First-principles data

r2SCAN meta-GGA run on Eu2PdH4 (space group Pnma, no. 62) finished: conduction-band density-of-states effective mass = 1.3 mₑ, CB effective density of states at 300 K = 3.8e+19 cm⁻³, energy of the next same-spin conduction band above the lowest conduction band = 0.00 eV, opposite-spin CB edge relative to the overall CB minimum = 0.55 eV, effective mass of a hole (m*_h) = 6.1 mₑ, valence band DOS mass = 4.4 mₑ
r2SCAN+rVV10 run on Mg3SnCl8 (space group R-3m) finished: conduction-band density-of-states effective mass = 1.6 mₑ, CB effective density of states at 300 K = 5.1e+19 cm⁻³, splitting between the lowest and second-lowest conduction bands = 0.65 eV, effective mass of a hole (m*_h) = 1.6 mₑ, valence band DOS mass = 7.1 mₑ, valence-band effective DOS at 300 K = 4.7e+20 cm⁻³
r2SCAN meta-GGA run on TmCd2SbO6 (space group R3, no. 146) finished: conduction-band density-of-states effective mass = 0.29 mₑ, CB effective density of states at 300 K = 3.9e+18 cm⁻³, splitting between the lowest and second-lowest conduction bands = 3.07 eV, effective mass of a hole (m*_h) = 3.4 mₑ, valence band DOS mass = 5.3 mₑ, valence-band effective DOS at 300 K = 3.1e+20 cm⁻³
r2SCAN meta-GGA run on KCeNiS3 (space group Cmcm) finished: conduction-band density-of-states effective mass = 6.3 mₑ, CB effective density of states at 300 K = 4e+20 cm⁻³, energy of the next same-spin conduction band above the lowest conduction band = 0.00 eV, opposite-spin CB edge relative to the overall CB minimum = 0.41 eV, effective mass of a hole (m*_h) = 4.3 mₑ, valence band DOS mass = 4.9 mₑ
r2SCAN meta-GGA run on Y2InSbO7 (space group Imma, no. 74) finished: conduction-band density-of-states effective mass = 0.39 mₑ, CB effective density of states at 300 K = 6e+18 cm⁻³, splitting between the lowest and second-lowest conduction bands = 1.68 eV, effective mass of a hole (m*_h) = 1.3 mₑ, valence band DOS mass = 1.6 mₑ, valence-band effective DOS at 300 K = 5.1e+19 cm⁻³
r2SCAN+U run on CsAcMo2O7 (space group P4/mmm, no. 123) finished: conduction-band density-of-states effective mass = 8.9 mₑ, CB effective density of states at 300 K = 6.7e+20 cm⁻³, energy of the next same-spin conduction band above the lowest conduction band = 0.00 eV, effective mass of a hole (m*_h) = 2.3 mₑ, valence band DOS mass = 5.7 mₑ, valence-band effective DOS at 300 K = 3.4e+20 cm⁻³
r2SCAN meta-GGA run on Na2TaNbN4 (space group P2/m, no. 10) finished: conduction-band density-of-states effective mass = 1.0 mₑ, CB effective density of states at 300 K = 2.5e+19 cm⁻³, splitting between the lowest and second-lowest conduction bands = 0.05 eV, effective mass of a hole (m*_h) = 0.42 mₑ, valence band DOS mass = 1.5 mₑ, valence-band effective DOS at 300 K = 4.5e+19 cm⁻³
r2SCAN+U+rVV10 run on Na3Li3MnBr8 (space group R-3m, no. 166) finished: conduction-band density-of-states effective mass = 8.3 mₑ, CB effective density of states at 300 K = 6e+20 cm⁻³, energy of the next same-spin conduction band above the lowest conduction band = 0.00 eV, effective mass of a hole (m*_h) = 2.0 mₑ, valence band DOS mass = 2.9 mₑ, valence-band effective DOS at 300 K = 1.2e+20 cm⁻³
r2SCAN meta-GGA run on Li2CaHgCl6 (space group R3) finished: conduction-band density-of-states effective mass = 0.94 mₑ, CB effective density of states at 300 K = 2.3e+19 cm⁻³, splitting between the lowest and second-lowest conduction bands = 3.36 eV, effective mass of a hole (m*_h) = 4.7 mₑ, valence band DOS mass = 7.6 mₑ, valence-band effective DOS at 300 K = 5.3e+20 cm⁻³
r2SCAN+rVV10 run on C16H17N3O4 (space group P-1, no. 2) finished: conduction-band density-of-states effective mass = 9.6 mₑ, CB effective density of states at 300 K = 7.5e+20 cm⁻³, splitting between the lowest and second-lowest conduction bands = 0.02 eV, effective mass of a hole (m*_h) = 2.1 mₑ, valence band DOS mass = 5.1 mₑ, valence-band effective DOS at 300 K = 2.9e+20 cm⁻³
r2SCAN+rVV10 run on Rb2PbPdBr6 (space group Fm-3m) finished: conduction-band density-of-states effective mass = 4.7 mₑ, CB effective density of states at 300 K = 2.5e+20 cm⁻³, energy of the next same-spin conduction band above the lowest conduction band = 0.00 eV, effective mass of a hole (m*_h) = 0.20 mₑ, valence band DOS mass = 0.46 mₑ, valence-band effective DOS at 300 K = 7.9e+18 cm⁻³
r2SCAN+rVV10 run on CsTlPdBr4 (space group Pmmm, no. 47) finished: conduction-band density-of-states effective mass = 1.5 mₑ, CB effective density of states at 300 K = 4.4e+19 cm⁻³, splitting between the lowest and second-lowest conduction bands = 3.11 eV, effective mass of a hole (m*_h) = 2.9 mₑ, valence band DOS mass = 6.0 mₑ, valence-band effective DOS at 300 K = 3.7e+20 cm⁻³
r2SCAN meta-GGA run on BaAg2Nb2O7 (space group Imm2) finished: conduction-band density-of-states effective mass = 0.80 mₑ, CB effective density of states at 300 K = 1.8e+19 cm⁻³, splitting between the lowest and second-lowest conduction bands = 0.35 eV, effective mass of a hole (m*_h) = 2.6 mₑ, valence band DOS mass = 2.9 mₑ, valence-band effective DOS at 300 K = 1.2e+20 cm⁻³
r2SCAN+rVV10 run on C13H15NO2 (space group P-1, no. 2) finished: conduction-band density-of-states effective mass = 8.4 mₑ, CB effective density of states at 300 K = 6.1e+20 cm⁻³, splitting between the lowest and second-lowest conduction bands = 0.11 eV, effective mass of a hole (m*_h) = 21 mₑ, valence band DOS mass = 15 mₑ, valence-band effective DOS at 300 K = 1.4e+21 cm⁻³
r2SCAN meta-GGA run on Sr2OsH6 (space group Fm-3m, no. 225) finished: conduction-band density-of-states effective mass = 1.7 mₑ, CB effective density of states at 300 K = 5.4e+19 cm⁻³, splitting between the lowest and second-lowest conduction bands = 1.01 eV, effective mass of a hole (m*_h) = 16 mₑ, valence band DOS mass = 30 mₑ, valence-band effective DOS at 300 K = 4.1e+21 cm⁻³
r2SCAN+rVV10 run on Cs2TlMg2Br7 (space group I4/mmm, no. 139) finished: conduction-band density-of-states effective mass = 0.55 mₑ, CB effective density of states at 300 K = 1e+19 cm⁻³, splitting between the lowest and second-lowest conduction bands = 0.29 eV, effective mass of a hole (m*_h) = 4.0 mₑ, valence band DOS mass = 9.9 mₑ, valence-band effective DOS at 300 K = 7.9e+20 cm⁻³
r2SCAN meta-GGA run on orthorhombic BaSi2 finished: conduction-band density-of-states effective mass = 1.2 mₑ, CB effective density of states at 300 K = 3.1e+19 cm⁻³, splitting between the lowest and second-lowest conduction bands = 0.00 eV, effective mass of a hole (m*_h) = 0.67 mₑ, valence band DOS mass = 1.0 mₑ, valence-band effective DOS at 300 K = 2.6e+19 cm⁻³
r2SCAN+rVV10 run on C13H12S2 (space group P21212, no. 18) finished: conduction-band density-of-states effective mass = 6.0 mₑ, CB effective density of states at 300 K = 3.7e+20 cm⁻³, splitting between the lowest and second-lowest conduction bands = 0.00 eV, effective mass of a hole (m*_h) = 4.2 mₑ, valence band DOS mass = 6.1 mₑ, valence-band effective DOS at 300 K = 3.8e+20 cm⁻³
r2SCAN+rVV10 run on (NH4)4P2O7 (space group C2/c) finished: conduction-band density-of-states effective mass = 0.52 mₑ, CB effective density of states at 300 K = 9.5e+18 cm⁻³, splitting between the lowest and second-lowest conduction bands = 0.81 eV, effective mass of a hole (m*_h) = 20 mₑ, valence band DOS mass = 22 mₑ, valence-band effective DOS at 300 K = 2.6e+21 cm⁻³
r2SCAN meta-GGA run on Ba3AlF9 (space group Pnma) finished: conduction-band density-of-states effective mass = 0.50 mₑ, CB effective density of states at 300 K = 8.9e+18 cm⁻³, splitting between the lowest and second-lowest conduction bands = 0.42 eV, effective mass of a hole (m*_h) = 3.7 mₑ, valence band DOS mass = 10 mₑ, valence-band effective DOS at 300 K = 8.1e+20 cm⁻³
r2SCAN meta-GGA run on Ba3Sc2(PO4)4 (space group P21/c, no. 14) finished: conduction-band density-of-states effective mass = 12 mₑ, CB effective density of states at 300 K = 1.1e+21 cm⁻³, splitting between the lowest and second-lowest conduction bands = 0.00 eV, effective mass of a hole (m*_h) = 12 mₑ, valence band DOS mass = 9.9 mₑ, valence-band effective DOS at 300 K = 7.9e+20 cm⁻³
r2SCAN+rVV10 run on RbCeMnTe3 (space group Cmcm, no. 63) finished: conduction-band density-of-states effective mass = 18 mₑ, CB effective density of states at 300 K = 1.9e+21 cm⁻³, energy of the next same-spin conduction band above the lowest conduction band = 0.00 eV, valence band DOS mass = 27 mₑ, valence-band effective DOS at 300 K = 3.6e+21 cm⁻³, VB1–VB2 splitting in the spin channel of the VBM = 0.00 eV
r2SCAN+rVV10 run on RbAgCdBr4 (space group P21/m, no. 11) finished: conduction-band density-of-states effective mass = 0.34 mₑ, CB effective density of states at 300 K = 5.1e+18 cm⁻³, splitting between the lowest and second-lowest conduction bands = 1.28 eV, effective mass of a hole (m*_h) = 1.7 mₑ, valence band DOS mass = 5.0 mₑ, valence-band effective DOS at 300 K = 2.8e+20 cm⁻³
r2SCAN meta-GGA run on KNaEuTaO5 (space group P4/nmm, no. 129) finished: conduction-band density-of-states effective mass = 11 mₑ, CB effective density of states at 300 K = 8.8e+20 cm⁻³, energy of the next same-spin conduction band above the lowest conduction band = 3.67 eV, effective mass of a hole (m*_h) = 5.8 mₑ, valence band DOS mass = 10 mₑ, valence-band effective DOS at 300 K = 8.3e+20 cm⁻³